Q: What does HSE06 give for SrBiS₂Cl in C2/m, no. 12?
A: The unit cell volume is 593.4 Å³ and the number of formula units Z is 4.

Q: What does r2SCAN+rVV10 give for Si₃H₁₂AlN in R3m, no. 160?
A: The volume of the conventional unit cell (hexagonal axes) is 585.4 Å³ and the number of atoms in the cell is 51.